Calculated properties

We ran HSE on Ta₄Re₃Ir (space group Pmmm) and found that its cell volume (8 atoms) is 128.7 Å³ and its volume per atom is 16.08 Å³.